Task: estimate the r2SCAN result for La2MoC2 (space group Pnma).
Answer: band centre from the Fermi level (filled shells, C 2p) -2.48 eV

Q: What does r2SCAN+rVV10 give for orthorhombic MgLaSb₃ (space group Pbcm)?
A: The band centre from the Fermi level (filled shells, Sb 5p) is -2.74 eV.

Q: What does r2SCAN+rVV10 give for monoclinic Sn₂CaBa₂Sb₄ (space group C2/m)?
A: The band centre from the Fermi level (filled shells, Sb 5s) is -9.50 eV, the electrons per atom (filled shells, Sb 5p) is 4.0 and the band centre from the Fermi level (filled shells, Sb 5p) is -2.78 eV.

Task: estimate the r2SCAN+rVV10 result for Rb2Al2Sb3 (space group C2/m).
Answer: band centre from the Fermi level (filled shells, Sb 5p) -2.85 eV